Q: What does the study of doping limits (r2SCAN+rVV10, against HSE06's band edges) give for Ga2SbP (I-42d)?
A: The n-type doping limit below the conduction-band bottom is 0.12 eV, the p-type doping limit above the valence-band top is -0.85 eV and the lower doping limit is -0.85 eV.